Computed values

compound & symmetry & case & theory & remark & result \\
\hline
WOBr$_4$ & I4 & O antisite on the Br site & DFT-HSE06 & - & transition level above valence band (+1/0) 0.56 eV; transition level below conduction band (+1/0) 1.24 eV; transition level above valence band (0/-1) 1.11 eV; transition level below conduction band (0/-1) 0.69 eV \\
alpha-quartz SiO2 & P3221 & C on O's site next to a vacancy of O & DFT-r2SCAN & C_O–v_O(0) has rearranged away from the named sites; C_O–v_O(-1) has rearranged away from the named sites & transition level above valence band (0/-1) 3.55 eV \\
SrGa$_2$O$_4$ & P2$_1$ & La replacing Sr, at (0.2, 0, 0.04), Wyckoff 2a & DFT-HSE06 & - & transition level above valence band (+1/0) 4.75 eV; transition level below conduction band (+1/0) 0.06 eV \\
Rb$_2$AgNbS$_4$ & Fddd & vacant Nb site & DFT-HSE06 & further charges may be stable & transition level above valence band (+1/-1) 1.88 eV; transition level below conduction band (+1/-1) 1.25 eV \\
Hg$_3$ZnS$_4$ & P$\bar{4}$3m & H interstitial defect & DFT-HSE06 & - & transition level above valence band (+1/0) 1.04 eV; transition level below conduction band (+1/0) 0.00 eV \\
Nd(SO4)(OH) & P21/c & Ca on Nd's site & r²SCAN with HSE06 band edges & further charges may be stable; 4f levels left out & transition level above valence band (0/-1) 1.85 eV; transition level below conduction band (0/-1) 5.54 eV \\
cubic Y$_2$O$_3$ & Ia$\bar{3}$ & pair made of Hf replacing Y and Ca replacing Y & PBE0 & - & transition level above valence band (+1/0) 0.78 eV; transition level above valence band (0/-1) 5.79 eV \\
YP$_5$ & P2$_1$/m & C replacing P, Wyckoff 4f, x = 0.38, y = 0.59, z = 0.05 & r²SCAN with HSE06 band edges & - & transition level above valence band (+1/0) 0.21 eV; transition level below conduction band (+1/0) 0.50 eV; transition level above valence band (0/-1) 0.39 eV; transition level below conduction band (0/-1) 0.32 eV \\
Ba$_2$ZnSb$_2$ & Ibam & O replacing Sb & DFT-HSE06 & further charges may be stable & transition level above valence band (+1/-1) 0.59 eV; transition level below conduction band (+1/-1) 0.21 eV \\
Ba3Al(BO3)3 & R-3 & B vacancy & DFT-HSE06 & - & transition level above valence band (+2/+1) 0.46 eV; transition level below conduction band (+2/+1) 5.88 eV; transition level above valence band (+1/-1) 1.89 eV; transition level below conduction band (+1/-1) 4.45 eV; transition level above valence band (-1/-3) 3.14 eV; transition level below conduction band (-1/-3) 3.20 eV \\
scheelite CaWO$_4$ & - & Ca antisite on the W site & r²SCAN with HSE06 band edges & further charges may be stable & transition level above valence band (+4/+2) 0.94 eV; transition level below conduction band (+4/+2) 4.75 eV; transition level above valence band (+2/+1) 1.05 eV; transition level below conduction band (+2/+1) 4.63 eV; transition level above valence band (+1/0) 1.72 eV; transition level below conduction band (+1/0) 3.96 eV \\
RbAgSe$_4$ & P2$_1$2$_1$2$_1$ & Cl replacing Se, at (0.19, 0.86, 0.1), Wyckoff 4a & DFT-HSE06 & - & transition level above valence band (+1/0) 0.53 eV; transition level below conduction band (+1/0) 1.41 eV; transition level above valence band (0/-1) 0.92 eV; transition level below conduction band (0/-1) 1.02 eV \\
8H-ZnS & - & vacant Zn site, on the 2b lattice site, (x, y, z) = (1/3, 2/3, 0.12) & r²SCAN with HSE06 band edges & further charges may be stable & transition level above valence band (-1/-2) 1.32 eV; transition level below conduction band (-1/-2) 2.06 eV \\
Lu$_4$Hf$_3$O$_{12}$ & P$\bar{1}$ & Nb replacing Hf, at (0, 0, 0), Wyckoff 1a & DFT-HSE06 & - & transition level above valence band (+1/0) 3.88 eV; transition level below conduction band (+1/0) 2.32 eV; transition level above valence band (0/-1) 4.93 eV; transition level below conduction band (0/-1) 1.27 eV; transition level above valence band (-1/-3) 5.54 eV; transition level below conduction band (-1/-3) 0.66 eV \\